crystal & symmetry & theory & calculated bandgap [eV] \\
\hline
LiMnP & P4/nmm, #129 & r²SCAN & 0.7 \\